Simulation summary

| Compound | Space group | System | Functional | Remark | Result |
|---|---|---|---|---|---|
| Hf2MoO6 | P-1, No. 2 | T = 300 K | r²SCAN+U | - | frequency below which heat is carried (50%) 77 cm-1; frequency below which heat is carried (90%) 210 cm-1 |
| SrMg2Ge | Pnma, No. 62 | - | r²SCAN | - | formation energy -0.27 eV per atom |
| Nb5Rh4Cu | P4/mmm, No. 123 | - | r²SCAN | - | volume 15.5 Å³ per atom |
| WSCl4 (tungsten thiotetrachloride) | P-1, No. 2 | - | r²SCAN+D3(BJ) | without LO-TO splitting | highest zone-center phonon 572 cm⁻¹ |
| SnGe3Te4 | R3m | - | r²SCAN+rVV10 | - | formation energy -0.09 eV per atom |
| Cd4TeSe2S | I-42m | (102) surface, ending in Cd4TeSe2S over Cd4TeSe2S | r²SCAN+rVV10 | - | tensile surface stress averaged over directions 0.3 N/m |
| NbVB8 | C2/m, No. 12 | under 6 GPa | r²SCAN | - | volume 8.3 Å³ per atom |
| Hf0.51Ti0.35Zr0.14O2 glass | - | - | r²SCAN+rVV10 | a learned potential made the glass | electronic dielectric constant 4.82; static dielectric constant 27.0 |
| LiTcO4 (lithium pertechnetate) | Cmcm, No. 63 | cell parameters taken from LiMnO4 | HSE06 | - | computed band gap 4.52 eV |
| SrAu2ZnGe | Imm2 | - | r²SCAN | - | field gradient Vzz (Sr) -2.16 ×10²¹ V/m²; field gradient's asymmetry (Sr) 0.28; quadrupole coupling size (Sr) 15.9 MHz; highest NQR line (Sr) 2.64 MHz; field gradient Vzz (Zn) 1.34 ×10²¹ V/m²; field gradient's asymmetry (Zn) 0.50 |
| Co4ZnGa3 | P4/mmm | - | HSE06 | - | elastic constant C33 305.9 GPa; elastic constant C44 125.5 GPa; Poisson's ratio (Hill average) 0.262; longitudinal speed of sound in a polycrystal 6.061 km/s; transverse speed of sound in a polycrystal 3.440 km/s; elastic Debye temperature 505.0 K |
| C5H9NOS | P21/c | - | r²SCAN+rVV10 | - | electron effective mass 3.30 electron masses |
| ScSbSe3 | P2_1/m, No. 11 | F_Se center, 2e site, x = 0.09, y = 0.25, z = 0.83, in the growth limit that most favours the defect | r²SCAN+rVV10 with HSE06 band edges | - | formation energy with Fermi level at valence band top (charge +1) 0.85 eV; formation energy with Fermi level at valence band top (charge 0) 1.28 eV; formation energy with Fermi level at valence band top (charge -1) 2.31 eV |
| ZnAl7 | Fm-3m, No. 225 | - | r²SCAN | - | plasma frequency 10.09 eV; rms Fermi velocity 14.3 ×10⁵ m/s; resistivity times mean free path 7.28 ×10⁻¹⁶ Ω m² |
| TiGeO4 | P2_1/c, No. 14 | Pm_Ti center | HSE06 | further charges may be stable; 4f levels left out | transition level above valence band (0/-1) 0.38 eV; transition level below conduction band (0/-1) 2.84 eV |
| ordered TiGa0.5Al1.5 | Cmmm, No. 65 | - | PBEsol | - | phonon-limited resistivity at 300 K 18.1 μΩ cm |
| CaRh3C | Pm-3m, No. 221 | - | r²SCAN | - | interband ε2 (0.5 eV) 16; interband ε2 (0.75 eV) 11; interband ε2 (1 eV) 17; interband ε2 (1.25 eV) 24; interband ε2 (1.5 eV) 29; interband ε2 (2 eV) 28 |
| SrHBr | P4/nmm | at 300 K | r²SCAN | - | median free path (heat carriers) 9.9 nm; median speed (heat carriers) 1.9 km/s; median lifetime (heat carriers) 5.7 ps |
| Ba3La4O9 | R3, No. 146 | - | r²SCAN | - | rms displacement along one axis at 0 K (Ba) 0.042 Å; rms displacement along one axis at 0 K (La) 0.034 Å; rms displacement along one axis at 0 K (O) 0.071 Å |
| α-dibasic lead sulfate | - | - | r²SCAN and r²SCAN+rVV10 | - | static dielectric constant 19.5 |
| LiVPt2 | P4/mmm, No. 123 | - | PBEsol | - | density 13.97 g/cm³; mean distance to the nearest neighbour 2.618 Å; lattice constant a 2.756 Å; mean distance from the V site to its 12 nearest neighbours 2.670 Å |
| AuBe5-type ZrNi5 | F-43m | - | r²SCAN | - | magnetic moment 0.26 μB per atom |
| Sc5CSe4 | I4/mmm | - | r²SCAN | - | resistivity times mean free path along worst axis 121 ×10⁻¹⁶ Ω m² |
| CsPrSiTe4 | P21/m | - | r²SCAN+rVV10 | - | mean Bader basin volume (Cs) 40.1 Å³; mean Bader basin volume (Pr) 22.8 Å³; mean Bader basin volume (Si) 14.8 Å³; mean Bader basin volume (Te) 46.3 Å³ |
| TiSi2C3 | Cmc2_1, No. 36 | - | PET-OMat-S (machine-learned potential) | - | formation energy -0.17 eV per atom |
| BaSr2RhO6 | P21/c | - | r²SCAN | - | field gradient Vzz (Ba) -13.7 ×10²¹ V/m²; field gradient's asymmetry (Ba) 0.27; quadrupole coupling size (Ba) 78.4 MHz; highest NQR line (Ba) 39.7 MHz; field gradient Vzz (Sr) 6.15 ×10²¹ V/m²; field gradient's asymmetry (Sr) 0.98 |
| delafossite PdCrO2 | - | - | r²SCAN+D3 | in its own antiferromagnetic order | magnetic moment 0.00 μB per atom |
| CaNi3Se4 | P-6m2, No. 187 | - | r²SCAN | - | volume 18.3 Å³ per atom |
| Sr2ZnO3 | Immm, No. 71 | - | r²SCAN+D3(BJ) | - | lowest optical phonon at the zone centre (negative if imaginary) -200.4 cm⁻¹; mean electronic relative permittivity 4.064; long-wavelength refractive index (mean over directions) 2.016 |
| YCo2As2 | I4/mmm, No. 139 | - | r²SCAN | - | states at the Fermi level 0.33 per eV per atom |
| Ba6Y3Cu6Co3O22 | P2/m, No. 10 | - | r²SCAN+U | - | magnetic moment 0.21 μB per atom |
| InAl3AsSb3 | Amm2, No. 38 | neutral V_Al center (next to 1 As and 3 Sb), 32-atom supercell | r²SCAN | - | mean outward shift of the defect site's first shell of neighbours -0.167 Å; largest shift of a host atom 0.218 Å |